FeSbO3 (Ima2, #46); r²SCAN; crystal density: 5.73 g/cm³; E_compound − E_competing phases: 79 meV per atom; crystal binding energy relative to isolated atoms: 4.61 eV per atom